Simulation summary

Within DFT (LDA), P substituting for C (3-fold site) in Y2Cr2C3 [C2/m] (1 in 12) (remark: doubtful: it includes the strain energy of another functional's geometry) is found to have a substitution energy E_sub of -0.83 eV. Cs2Li4BiAs [Pmm2, #25] was studied in r2SCAN+rVV10 shifted to the HSE06 gap, where its calculated absorption onset relative to the band gap equals 0.83 eV, its threshold energy for direct absorption of 10 per micrometer equals 2.25 eV, its α_direct at λ = 589 nm equals 5.9 per μm and its ideal PCE at 0.5 μm absorber thickness (direct transitions only) equals 17.6 %. Within DFT (r2SCAN), Li2MgGa [F-43m, #216] is found to have a ρ of 2.62 g cm⁻³, an E_hull (compound itself excluded from the hull) of 6 meV atom⁻¹, a cohesive energy per atom of 2.18 eV/atom and a DOS(EF) of 0.28 per eV per atom. Within DFT (r2SCAN), YBiCu2O2Se2 [P4mm] is found to have a highest electromechanical coupling k² in the thickness-shear mode of 5.1 %, a maximum clamped-film piezoelectric constant e31,f of 0.89 C/m2 and an energy harvesting figure of merit in the optimum orientation of 2.4 GPa.